At the DFT (r2SCAN) level, Zr3RhPdAuZn3 [P-6] shows an elastic constant (C11) of 216 GPa, an elastic constant (C12) of 111 GPa, an elastic constant (C13) of 116 GPa, an elastic constant (C33) of 163 GPa and an elastic constant (C44) of 61.1 GPa. According to DFT (r2SCAN), CaAuSi [P-6m2] has an elastic constant (C11) of 162 GPa, an elastic constant (C12) of 68.6 GPa, an elastic constant (C13) of 55.0 GPa, an elastic constant (C33) of 55.8 GPa and an elastic constant (C44) of 33.8 GPa. At the DFT (r2SCAN) level, Nb3In [Cmcm] shows an elastic constant (C44) of 42.4 GPa, an elastic constant (C55) of 66.5 GPa and an elastic constant (C66) of 68.9 GPa. According to DFT (r2SCAN), Mg8CuAu2 [C2/m] has an elastic constant (C46) of 3.3 GPa. According to DFT (r2SCAN), Ge(SO4)2 [R3] has an elastic constant (C15) of -1.0 GPa. At the r²SCAN+rVV10 level, Br [Cmce] shows an elastic constant (C44) of 27.9 GPa, an elastic constant (C55) of 4.1 GPa and an elastic constant (C66) of 7.5 GPa. According to DFT (r2SCAN), SrCaPd2Zn [Imm2] has an elastic constant (C44) of 20.3 GPa, an elastic constant (C55) of 21.5 GPa and an elastic constant (C66) of 36.4 GPa. At the DFT (r2SCAN) level, Ta2NiAl3 [R-3m] shows an elastic constant (C11) of 350 GPa, an elastic constant (C12) of 82.3 GPa, an elastic constant (C13) of 102 GPa, an elastic constant (C33) of 383 GPa, an elastic constant (C44) of 133 GPa and an elastic constant (C14) of -1.9 GPa. At the r²SCAN+U level, YFe2O4 [P-1] shows an elastic constant (C11) of 234 GPa, an elastic constant (C12) of 123 GPa, an elastic constant (C13) of 124 GPa, an elastic constant (C22) of 242 GPa, an elastic constant (C23) of 120 GPa and an elastic constant (C33) of 211 GPa. According to r²SCAN+U, FeWO3F2 [Cmcm] has an elastic constant (C11) of 276 GPa, an elastic constant (C12) of 66.7 GPa, an elastic constant (C13) of 63.8 GPa, an elastic constant (C22) of 147 GPa, an elastic constant (C23) of 83.5 GPa and an elastic constant (C33) of 112 GPa. According to DFT (r2SCAN), Fe4Pt5Ga [P4/mmm] has an elastic constant (C11) of 388 GPa, an elastic constant (C12) of 94.9 GPa, an elastic constant (C13) of 165 GPa, an elastic constant (C33) of 307 GPa, an elastic constant (C44) of 83.6 GPa and an elastic constant (C66) of 49.7 GPa. At the DFT (r2SCAN) level, HfPd [Cmcm] shows an elastic constant (C44) of 76.8 GPa, an elastic constant (C55) of 81.4 GPa and an elastic constant (C66) of 4.7 GPa. According to r²SCAN+U, AgCoPO4 [P-1] has an elastic constant (C45) of -4.1 GPa, an elastic constant (C46) of -2.4 GPa and an elastic constant (C56) of 3.7 GPa. According to DFT (r2SCAN), Fe4AlGe [C2/m] has an elastic constant (C44) of 28.5 GPa, an elastic constant (C55) of 129 GPa, an elastic constant (C66) of 130 GPa, an elastic constant (C15) of -7.9 GPa, an elastic constant (C25) of -1.3 GPa and an elastic constant (C35) of 6.5 GPa. At the r²SCAN+U level, Co(BF4)F [C2/c] shows an elastic constant (C46) of 2.3 GPa. According to DFT (r2SCAN), Mg4Cu3 [I4/mmm] has an elastic constant (C11) of 102 GPa, an elastic constant (C12) of 46.6 GPa, an elastic constant (C13) of 49.3 GPa, an elastic constant (C33) of 71.4 GPa, an elastic constant (C44) of 60.6 GPa and an elastic constant (C66) of 56.1 GPa.